monoclinic Ti$_2$Pd$_8$Au in #12 | DFT (r2SCAN) | g(E$_F$): 0.58 per eV per atom